DFT results

Within r2SCAN+rVV10, TcHBrCl₆ [P1] is found to have a Neel temperature of 31 K, a mean field temperature of 52 K, a Curie Weiss temperature of -62 K, a magnon bandwidth of 9.8 meV, a fastest magnon speed of 7.6 km/s and a slowest magnon speed of 1.5 km/s.
Within DFT (r2SCAN), MnY₂C₂ [Pnma] (remark: With all its spins parallel, the crystal lies 31 meV per spin above this order in r2SCAN, which is far less than in the model. So its spins don't follow the model, and none of these values can be relied on) is found to have a Neel temperature of 237 K, a mean field temperature of 559 K, a Curie Weiss temperature of -613 K, a magnon bandwidth of 301 meV, a fastest magnon speed of 98 km/s and a slowest magnon speed of 36 km/s.
TaWO5 [C2/c] was studied in r2SCAN+U, where its Neel temperature equals 15 K, its mean field temperature equals 29 K, its Curie Weiss temperature equals -26 K, its magnon bandwidth equals 15 meV, its fastest magnon speed equals 7.3 km/s and its slowest magnon speed equals 1.9 km/s.
Experimentally, MnSnO3 (corundum, R-3c) has a Curie-Weiss temperature of -190 K (powder, high-pressure phase, fit above 50 K). ilmenite-type MnSnO3 [R-3] was studied in r2SCAN+U, where its Neel temperature equals 28 K, its mean field temperature equals 41 K, its Curie Weiss temperature equals -57 K, its magnon bandwidth equals 4.2 meV and its fastest magnon speed equals 1.6 km/s.
Within r2SCAN+U, CoBO₃ [P-1] is found to have a Neel temperature of 99 K, a mean field temperature of 139 K, a Curie Weiss temperature of -136 K, a magnon bandwidth of 21 meV, a fastest magnon speed of 11 km/s and a slowest magnon speed of 3.8 km/s.
Within r2SCAN+U+rVV10, Pb₂CuO₄H₄Cl₂ [P4mm] is found to have a Neel temperature of 11 K, a mean field temperature of 22 K, a Curie Weiss temperature of -23 K, a magnon bandwidth of 11 meV, a fastest magnon speed of 7.2 km/s and a slowest magnon speed of 0.64 km/s.
Within r2SCAN+U, VO₉H₄P₂ [P4/ncc] is found to have a Neel temperature of 1.3 K, a mean field temperature of 1.9 K, a Curie Weiss temperature of 0.10 K, a magnon bandwidth of 1.5 meV and a fastest magnon speed of 0.31 km/s.
Fe2V4O13 [P21/c] was studied in r2SCAN+U, where its Neel temperature equals 8.7 K, its mean field temperature equals 25 K, its Curie Weiss temperature equals -24 K, its magnon bandwidth equals 2.7 meV and its fastest magnon speed equals 1.4 km/s.
GaPdSc₃ [Cmcm] was studied in DFT (r2SCAN), where its Neel temperature equals 320 K, its mean field temperature equals 569 K, its magnon bandwidth equals 700 meV and its fastest magnon speed equals 26 km/s.
ZnScCrS4 [Imma] was studied in DFT (r2SCAN), where its Neel temperature equals 53 K, its mean field temperature equals 89 K, its Curie Weiss temperature equals 19 K, its magnon bandwidth equals 29 meV, its fastest magnon speed equals 4.7 km/s and its slowest magnon speed equals 2.4 km/s.
K3CoO2 [Pnma] was studied in DFT (r2SCAN), where its Neel temperature equals 5.4 K, its mean field temperature equals 11 K, its Curie Weiss temperature equals -13 K, its magnon bandwidth equals 2.7 meV, its fastest magnon speed equals 1.3 km/s and its slowest magnon speed equals 0.69 km/s.
Within r2SCAN+U, LiMnO₅P [P-1] is found to have a Neel temperature of 61 K, a mean field temperature of 132 K, a Curie Weiss temperature of -103 K, a magnon bandwidth of 25 meV, a fastest magnon speed of 10 km/s and a slowest magnon speed of 3.1 km/s.